First-principles data

Hf2 N4 Th1 (Cmcm, orthorhombic) | r²SCAN | interband absorption onset energy 0.99 eV | solar absorptance of an opaque sample 71 % | visible light transmittance of a 10 nm film 63 % | hyperbolic bandwidth 0.00 eV | interband ε2 averaged over 800–2500 nm 1.1
In2GeTe4 (I-42m) | r²SCAN+rVV10 | interband absorption onset energy 1.06 eV | solar absorptance of an opaque sample 64 % | visible light transmittance of a 10 nm film 42 % | hyperbolic bandwidth 0.00 eV | interband ε2 averaged over 800–2500 nm 2.7
stannous sulfide (SnS) (Amm2, orthorhombic) | r²SCAN+rVV10 | interband absorption onset energy 0.67 eV | solar absorptance of an opaque sample 60 % | visible light transmittance of a 10 nm film 24 % | hyperbolic bandwidth 0.00 eV | interband ε2 averaged over 800–2500 nm 1.9
Sr3Mg4Si4 (Immm) | r²SCAN | interband absorption onset energy 0.68 eV | solar absorptance of an opaque sample 53 % | visible light transmittance of a 10 nm film 16 % | hyperbolic bandwidth 0.12 eV | interband ε2 averaged over 800–2500 nm 2.3